{"formula": "Ti2NiAl", "sg": "P4/mmm", "xc": "DFT-r2SCAN", "unscreened intraband plasma energy [eV]": 3.66, "lowest of the three principal unscreened plasma energies [eV]": 2.81, "first (lowest) plasmon energy [eV]": 15.66, "total solar absorptance of an opaque surface [%]": 43, "T_lum (film thickness 10 nm) [%]": 19, "hyperbolic window width [eV]": 0.00}
{"formula": "YIn8", "sg": "I4/mmm", "xc": "DFT-r2SCAN", "nearest-neighbour In–In distance [Å]": 3.23, "Y–In nearest-neighbor distance [Å]": 3.33}
{"formula": "LiMg2ScS4", "sg": "P2/m", "xc": "r2SCAN shifted to the HSE06 gap", "zero-frequency electronic refractive index": 2.37, "ion-clamped dielectric constant": 5.62, "refractive index at a wavelength of 589 nm": 2.50, "double refraction at long wavelengths": 0.094, "Δn at 589 nm": 0.122, "direct absorption onset at α = 1 μm⁻¹ [eV]": 2.88}
{"formula": "CrB-type YSi", "xc": "DFT (LDA)", "density of states within about 0.2 eV of the Fermi energy [states/eV per atom]": 0.521, "Fermi-surface average of v_F [10⁵ m/s]": 4.365}
{"formula": "KIn2TiBr6", "sg": "P-1", "xc": "DFT-HSE06", "highest Ti on-site moment magnitude within atom-centered spheres [μB]": 0.86}
{"formula": "Fe3Co5", "sg": "P4/mmm", "xc": "r2SCAN + SOC", "magneto-crystalline anisotropy energy density K_MCA [MJ/m³]": 0.40, "magnetocrystalline energy [meV per magnetic atom]": 0.029, "magnetocrystalline anisotropy field μ₀H_A [T]": 0.44, "hardness parameter κ": 0.31, "BH_max limit [kJ/m³]": 657, "spin contribution to the magnetization [T]": 2.33}
{"formula": "Rh2CuAl", "sg": "P2/m", "xc": "MACE-MPA-0 (machine-learned potential)", "G_H [GPa]": 78.44, "Hill-averaged Young's modulus [GPa]": 205.7, "polycrystalline Poisson's ratio ν (Hill average)": 0.311, "polycrystalline P-wave velocity [km/s]": 5.626, "isotropic aggregate V_S [km/s]": 2.947, "Debye temperature Θ_D from the average sound velocity [K]": 410.9}
{"formula": "AgInZrS4", "sg": "Imma", "xc": "DFT-r2SCAN", "V_zz at the Ag nucleus [×10²¹ V/m²]": 1.53, "silver electric field gradient (EFG) asymmetry parameter": 0.49, "V_zz at the In nucleus [×10²¹ V/m²]": 9.08, "indium electric field gradient (EFG) asymmetry parameter": 0.32, "absolute value of the nuclear quadrupole coupling constant of indium [MHz]": 170, "max. NQR freq. (In) [MHz]": 28.0}
{"formula": "B2PSb", "sg": "Pmc21", "xc": "DFT-HSE06", "volumetric mass density [g/cm^3]": 5.017, "average nearest-neighbor distance [Å]": 2.034, "unit-cell edge length a [Å]": 3.414, "b lattice parameter [Å]": 5.960, "c-axis lattice parameter [Å]": 5.672, "average distance from the B site to its 4 nearest neighbors [Å]": 2.114}
{"formula": "Nb3CAs", "sg": "Cmcm", "xc": "DFT-PBEsol", "Debye temperature Θ_D from the average sound velocity [K]": 430.6}
{"formula": "stannite Cu2ZnGeSe4", "sg": "I-42m", "xc": "DFT (LDA)", "remark": "doubtful: it includes the strain energy of another functional's geometry", "ΔH_f [eV per atom]": -0.33}
{"formula": "Cd3Zn4Se7", "sg": "R3m", "xc": "MACE-MPA-0+D3(BJ) (machine-learned potential)", "minimum optical phonon frequency ω_min at the Γ point (imaginary modes negative) [cm-1]": 17.40}